Simulation summary

According to r2SCAN, Pr₂H₄S (R-3m) has a per-atom electron population of the occupied Pr(5d) states of 1.9, a barycentre of the filled part of the Pr 5d band referenced to the valence band edge Ev of -3.26 eV, a per-atom electron population of the occupied H(1s) states of 1.2, a barycentre of the filled part of the H 1s band referenced to the valence band edge Ev of -3.24 eV, a per-atom electron population of the occupied S(3p) states of 4.7 and a barycentre of the filled part of the S 3p band referenced to the valence band edge Ev of -2.97 eV.

At the r2SCAN+rVV10 level, MoTeS (R3m) shows a per-atom electron population of the occupied S(3p) states of 4.4 and a barycentre of the filled part of the S 3p band referenced to the valence band edge Ev of -3.99 eV.

According to r2SCAN, TiTa4W3 (Pmmm) has a per-atom electron population of the occupied Ti(3d) states of 2.8, an occupied Ti 3d band centre relative to EF of -1.35 eV, a per-atom electron population of the occupied Ta(5d) states of 4.0, an occupied Ta 5d band centre relative to EF of -2.03 eV, a per-atom electron population of the occupied W(5d) states of 5.0 and an occupied W 5d band centre relative to EF of -2.03 eV.

According to r2SCAN, Ba₂Pd₄InGe₃ (P-4m2) has a per-atom electron population of the occupied Ba(5p) states of 6.0, an occupied Ba 5p band centre relative to EF of -13.35 eV, a per-atom electron population of the occupied Pd(4d) states of 9.3, an occupied Pd 4d band centre relative to EF of -3.23 eV, a per-atom electron population of the occupied In(5s) states of 1.3 and an occupied In 5s band centre relative to EF of -5.40 eV.

At the r2SCAN+rVV10 level, C₁₂H₁₄N₂O₃S (P-1) shows a per-atom electron population of the occupied C(2p) states of 2.8, a barycentre of the filled part of the C 2p band referenced to the valence band edge Ev of -5.03 eV, a per-atom electron population of the occupied H(1s) states of 0.7, a barycentre of the filled part of the H 1s band referenced to the valence band edge Ev of -6.01 eV, a per-atom electron population of the occupied O(2p) states of 4.7 and a barycentre of the filled part of the O 2p band referenced to the valence band edge Ev of -4.22 eV.

At the r2SCAN+rVV10 level, Ba5PdI4 (C2/m) shows a per-atom electron population of the occupied Ba(5p) states of 6.0, an occupied Ba 5p band centre relative to EF of -14.91 eV, a per-atom electron population of the occupied Pd(4d) states of 9.7, an occupied Pd 4d band centre relative to EF of -2.91 eV, a per-atom electron population of the occupied I(5p) states of 5.7 and an occupied I 5p band centre relative to EF of -5.42 eV.

According to r2SCAN, Cs₃Ag₂HgF₉ (P-3m1) has a per-atom electron population of the occupied F(2p) states of 5.7 and an occupied F 2p band centre relative to EF of -3.30 eV.

At the r2SCAN+U level, FeGa₂SnO₆ (P1) shows a per-atom electron population of the occupied Sn(5s) states of 0.6, a barycentre of the filled part of the Sn 5s band referenced to the valence band edge Ev of -8.22 eV, a per-atom electron population of the occupied Sn(5p) states of 0.9, a barycentre of the filled part of the Sn 5p band referenced to the valence band edge Ev of -5.71 eV, a per-atom electron population of the occupied O(2p) states of 5.0 and a barycentre of the filled part of the O 2p band referenced to the valence band edge Ev of -4.39 eV.